First-principles data

perovskite HoScO$_3$ by r2SCAN meta-GGA -> cell volume V 242.0 Å³, number of atoms in the cell 20
NaSbF$_6$ in Fm$\bar{3}$m by GGA-PBEsol -> cell volume V 588.9 Å³, number of formula units Z 4
Cu4Mo5O17 in P-1 by r2SCAN+U+rVV10 -> cell volume V 622.4 Å³, number of formula units Z 2
NaAc2FeO6 in Fm-3m by GGA-PBEsol (remark: not the ground state) -> unit cell volume (40 atoms) 490.4 Å³, volume per atom 12.26 Å³
VTiCN in R3m by r2SCAN meta-GGA -> cell volume V (hexagonal axes) 111.0 Å³, number of formula units Z 3
Ga$_2$PN in P4/mmm by OFR2 -> conventional cell volume 53.00 Å³, number of atoms in the cell 4, volume per atom 13.25 Å³
O3-NaCoO2 in R-3m by MACE-MPA-0 (machine-learned potential) -> cell volume V (hexagonal axes, Z = 3) 120.2 Å³
TiSiC2 in P3m1 by SevenNet-0 (machine-learned potential) -> cell volume V (Z = 2) 93.41 Å³, volume per atom 11.68 Å³
TiNbCo$_6$ in P4/mmm by PET-OMat-S (machine-learned potential) -> cell volume (8 atoms) 94.07 Å³, volume per atom 11.76 Å³
Mg$_2$Cd$_2$Se$_3$Te in Cm by GGA-PBE -> unit cell volume 479.7 Å³, number of formula units Z 2
ordered Pd$_4$AuAl$_{0.5}$In$_{0.5}$ in P$\bar{1}$ by GGA-PBEsol -> volume of the unit cell 182.6 Å³, number of atoms in the cell 12
TiNiIrZn in I-4m2 by r2SCAN meta-GGA -> unit cell volume 106.3 Å³, number of atoms in the cell 8, volume per atom 13.29 Å³